First-principles data

When the InAlAs₂ (001)/NbO interface is calculated with DFT-r2SCAN, the interfacial energy is -0.56 J m-2.
When zinc-blende cadmium selenide (space group F4̄3m, no. 216) is calculated with r2SCAN+rVV10, the highest AO figure of merit for longitudinal acoustic waves is 13.82 10⁻¹⁵ s³/kg, the largest Brillouin scattering figure of merit n⁷p²/ρv is 20.9 10⁻⁹ m² s/kg, the pressure coefficient of the mean refractive index is -6.77 10⁻³ per GPa and the maximum stress-optic constant C is 32.5 per TPa.
We ran r2SCAN+SOC on tetragonal NiPd₂Pt (space group P4/mmm, no. 123) and found that its MAE density is 3.14 MJ/m³, its dimensionless magnetic hardness (κ) is 5.04, its upper limit of the energy product is 31 kJ/m³ and its spin magnetization μ₀M is 0.39 T.
When Hf3Pd4Bi2Sb2 (space group I-42m) is calculated with DFT-r2SCAN, the average vibrational frequency of the hafnium atoms is 119 cm^-1, the average vibrational frequency of the palladium atoms is 148 cm^-1, the average vibrational frequency of the bismuth atoms is 99 cm^-1 and the average vibrational frequency of the antimony atoms is 139 cm^-1.
We ran DFT-r2SCAN on orthorhombic CaAg₂ (space group Imma, no. 74) and found that its pressure coefficient of the highest-frequency mode is 6.9 cm-1/GPa, its mode Grüneisen parameter of the highest-frequency phonon is 1.97, its min. Grüneisen γ (modes ≥ 50 cm-1) is 0.1 and its bulk modulus (K) is 54 GPa.
We ran DFT-r2SCAN on orthorhombic BaCaZr₂O₆ (space group Imm2, no. 44) and found that its Vzz at the Ba nucleus is -9.25 ×10²¹ V/m², its Ba-site field-gradient asymmetry parameter is 0.43, its modulus of the barium nuclear quadrupole coupling e²Qq/h is 52.8 MHz, its position of the highest-frequency peak in the barium NQR spectrum is 27.2 MHz, its Vzz at the Ca nucleus is -1.11 ×10²¹ V/m² and its Ca-site field-gradient asymmetry parameter is 0.23.
When trigonal BaAlNpO₆ (space group P312, no. 149) is calculated with DFT-r2SCAN, the avg. Bader charge (Ba) is 1.70 e, the avg. Bader charge (Al) is 2.59 e, the avg. Bader charge (Np) is 2.90 e and the avg. Bader charge (O) is -1.20 e.
When trigonal RuCu₂Al₃ (space group P3̄m1, no. 164) is calculated with DFT-PBEsol, the average volume per atom is 13.0 Å³/atom.
When cubic barium hexafluoropalladate (BaPdF₆) (space group Fm3̄m, no. 225) is calculated with DFT-PBEsol, the lowest Γ-point phonon frequency excluding acoustic modes (imaginary reported as negative) is -35.02 cm^-1, the mean high-frequency relative permittivity is 2.355, the long-wavelength index of refraction (isotropic average) is 1.535 and the optical anisotropy Δn (ne − no) is 0.000.
When monoclinic V₄MnAl (space group C2/m, no. 12) is calculated with DFT-r2SCAN, the average volume per atom is 13.5 Å³/atom.
We ran DFT-r2SCAN on BaPtGe (space group P213) and found that its plasma frequency is 2.49 eV, its root-mean-square Fermi velocity is 5.53 ×10⁵ m/s and its interconnect figure of merit ρλ is 44.4 ×10⁻¹⁶ Ω m².
We ran rVV10 on In substituting for Pb (In_{Pb}) (next to 3 Se) in triclinic PbCdSeTe (space group P1, no. 1) (1/9 substitution) and found that its substitution energy E_sub is 0.24 eV.